Simulation summary

[DFT-r2SCAN] MgPt4Al3 (No. 51): ρλ figure of merit along the worst transport axis = 21.2 ×10⁻¹⁶ Ω m²
[DFT-r2SCAN] Gd3MgO (No. 221): computed electronic band gap = 0.00 eV
[r2SCAN+rVV10] CsTl2ZnCl5 (No. 140): zz component of the Cs electric-field-gradient tensor in its principal axis system = -2.10 ×10²¹ V/m², electric field gradient asymmetry η at the cesium nucleus = 0.00, Cs quadrupolar coupling magnitude = 0.174 MHz, highest nuclear quadrupole resonance frequency of cesium = 0.037 MHz, zz component of the Tl electric-field-gradient tensor in its principal axis system = -8.55 ×10²¹ V/m², electric field gradient asymmetry η at the thallium nucleus = 0.35
[DFT (LDA)] Ba2Sc2Sn2O (No. 139): Hill shear modulus = 30.24 GPa, Young's modulus (Voigt–Reuss–Hill average) = 74.96 GPa, elastic stiffness constant C11 = 96.19 GPa, elastic stiffness constant C12 = 47.28 GPa, elastic stiffness constant C13 = 21.72 GPa, elastic stiffness constant C33 = 70.88 GPa
[Boltzmann equation in r2SCAN+U+rVV10] AlMoF6 (R-3), temperature: 300 (remark: without scattering by spins): average κ_L at room temperature (r2SCAN+U+vdW) = 12.7 W/(m K), r2SCAN+U BTE phonon thermal conductivity κ_ph in the direction of poorest heat conduction at room temperature = 11.32 W/(m K), lattice thermal conductivity anisotropy κ_max/κ_min at room temperature (r2SCAN+U, BTE) = 1.38
[r2SCAN+rVV10] DyIBr2 (No. 12): Dy–Br nearest-neighbor distance = 2.79 angstrom, Dy–I nearest-neighbor distance = 3.01 angstrom
[DFT-r2SCAN] ordered Sr0.5Ca0.5VO3 (No. 31), wavelength: 633, thickness: 10: minimum principal-axis plasma energy ħω_p,min = 2.64 eV, principal plasma energy ratio ħω_p,mid/ħω_p,max = 1, transparency bandwidth above the lowest plasmon energy = 1.40 eV, R at 633 nm = 10 %, Q_LSP (−ε′/ε″) at 633 nm = 0.00, lightness index L* = 45
[DFT-r2SCAN] Nb5V2Mo4 (No. 12): spectral extent of optical hyperbolicity = 0.00 eV, average interband dielectric loss factor ε″ over the 800–2500 nm band = 44
[DFT-r2SCAN] Y3ScSi3 (P21/c) (remark: the magnetic order is undecided): largest atomic magnetic moment = 0.26 μ_B, saturation magnetisation μ_0M_s = 0.09 T, modulus of the electron spin polarization P(E_F) = 31 %, energy change from FM to the most stable non-FM ordering = 5 meV per magnetic atom
[HSE06+SOC] Tl2Au2P2Se6 (No. 12): largest principal value of the undoped σ/τ tensor at 900 K = 0.0010 ×10¹⁸ per Ω m s, second-largest eigenvalue of the σ/τ tensor at zero doping and 900 K = 0.00055 ×10¹⁸ per Ω m s, undoped σ/τ along the least conducting axis at 900 K = 0.00041 ×10¹⁸ per Ω m s
[r2SCAN+rVV10] BaAu2SnSe4 (No. 23), at T = 300 K: lattice thermal conductivity κ_L = 0.83 W/(m K), lattice contribution to thermal conductivity in the isotopically pure limit = 0.84 W/(m K), lattice contribution to the thermal conductivity with 100 nm grains = 0.67 W/(m K), thermal diffusivity due to phonons = 0.60 mm²/s, isochoric heat capacity Cv = 1.39 MJ/(m³ K), anharmonic phonon linewidth as a percentage of phonon frequency (weighted by heat capacity) = 3.3
[PBE0] cristobalite-like boron orthophosphate: computed min. direct gap = 10.40 eV, theoretical density = 2.74 g/cm^3; vs expt.: density = 2.81 g/cm³